Formula & Space group & Case & Theory & Result \\
\hline
MgCdSeS & Pmm2 & -2.25% biaxial strain in the (001) plane, other dimensions held & r²SCAN & minimum optical phonon frequency ω_min at the Γ point (imaginary modes negative) 44.52 cm^-1 \\
Pb5Te3SSe & Cm & - & GGA-PBEsol & minimum optical phonon frequency ω_min at the Γ point (imaginary modes negative) 31.70 cm^-1 \\
HgZn2Se3 & Cc & Hg on the Zn site (Hg_{Zn}), site 4a at 0.0 0.25 0.51, in the growth that favours it most & r2SCAN+rVV10 with HSE06 band edges & defect formation enthalpy with the Fermi energy at midgap 0.14 eV \\
La4IrAu & P21/m & - & r²SCAN & stiffness coefficient c44 18.3 GPa; stiffness coefficient c55 19.7 GPa; stiffness coefficient c66 0.8 GPa; stiffness coefficient c15 -12.7 GPa; stiffness coefficient c25 -0.8 GPa; stiffness coefficient c35 -0.5 GPa \\
Ca2MgSi2 & P4/mbm & - & r²SCAN & density of states at the Fermi level 0.46 per eV per atom \\
SrLaPdAu & Amm2 & - & r²SCAN & 450 nm reflectance 45 %; 550 nm reflectance 46 %; 633 nm reflectance 44 %; 650 nm reflectance 44 % \\
Y2Zn2Te & P-6m2 & - & LDA & density of states N(E) averaged over approximately E_F ± 0.2 eV 0.591 states/eV per atom \\
AcTaO4 & P21/c & - & r²SCAN & κ_ph,a (600 K, r2SCAN BTE) 1.28 W/m-K; lattice contribution to the thermal conductivity along b at 600 K (Boltzmann transport, r2SCAN meta-GGA) 1.76 W/m-K; phonon thermal conductivity along the c axis at 600 K from r2SCAN Boltzmann transport calculations 1.92 W/m-K; thermal-conductivity-weighted median phonon mean free path at 600 K from r2SCAN BTE calculations 3.8 nm; isotopically pure average lattice thermal conductivity at 600 K (r2SCAN, BTE) 1.64 W/m-K; four-phonon (4ph) share of scattering among the phonons responsible for heat transport at 600 K from the Peierls–Boltzmann equation in r2SCAN 14.0 % \\
Rb2MnP2S6 & P21/c & - & r2SCAN+rVV10 & electron effective mass m* 6.80 m0 \\
Sc10Ti13N27 & C2/m & double counting: fixed, bands: r2scan, kelvin: 600 & r2SCAN+DMFT at 600 K with a fixed double counting, paramagnetic & gap in the paramagnetic DMFT spectral function 0.0 eV; DFT+DMFT mass enhancement factor 1.09; electronic specific heat coefficient γ per formula unit from dynamical mean-field theory 12.0 mJ/(mol K²); maximum single-axis long-lived local moment of the paramagnetic phase from DMFT 0.09 μB; max. local √⟨m_z²⟩ (DMFT) 1.34 μB \\
Mg2InSbN4 & Pmn21 & In on the Sb site (In_{Sb}), in equilibrium with the phases into which the crystal would decompose & r2SCAN with HSE06 band edges & energy of formation for net charge +1 with the electron chemical potential at the VBM 2.67 eV; energy of formation for net charge -1 with the electron chemical potential at the VBM 4.39 eV; energy of formation for net charge -2 with the electron chemical potential at the VBM 6.01 eV \\
Cd3O2S & Cc & - & HSE06 + SOC & Seebeck coefficient at zero doping and 600 K with 1/τ(E) ∝ DOS(E) -940 uV/K; Seebeck coefficient at zero doping and 900 K with 1/τ(E) ∝ DOS(E) -610 uV/K \\